DFT results

formula	symmetry	method	result
Cu3BrI2	#9	PET-MAD-S 1.6 (machine-learned potential)	volume of the unit cell 615.0 Å³; number of atoms in the cell 24
Rb3TlCl4	I4/mmm	rev-vdW-DF2	unit-cell volume (Z = 2) 565.3 Å³; volume per atom 35.33 Å³
La3Cu	#63	PET-OMat-S (machine-learned potential)	unit cell volume (16 atoms) 488.5 Å³
K2Sc2TeSeS2	Cm	MACE-MPA-0 (machine-learned potential)	unit cell volume 423.6 Å³; number of formula units Z 2; volume per atom 26.48 Å³
KBa2PCl2	P-6m2	PBE	conventional cell volume 211.9 Å³; number of atoms in the cell 6
CuAuGeSe3	#129	r2SCAN+rVV10	volume of the unit cell (12 atoms) 247.4 Å³
Hg2AgInSe4	#121	PET-OMAD-S (machine-learned potential)	unit-cell volume (16 atoms) 448.8 Å³
Pb2Rh2O7 pyrochlore	-	r2SCAN	unit cell volume 1050 Å³; number of atoms in the cell 88
AuNiO2	R-3m	LDA+U	unit-cell volume (hexagonal axes) 128.6 Å³; number of formula units Z 3
KNaFeAlO4	P41	r2SCAN+U	volume of the unit cell (Z = 4) 455.4 Å³
Sn2Ge3SeTe4	Cm	PBE	unit cell volume 606.2 Å³; number of formula units Z 2
HfTi2N2	#71	HSE06	conventional cell volume 122.0 Å³; number of formula units Z 2